Calculated properties

Ca₅ScMg₆ (Immm)
functional: r2SCAN
reflectance at 450 nm: 53 %
reflectance at 550 nm: 59 %
reflectance at 633 nm: 61 %
reflectance at 650 nm: 62 %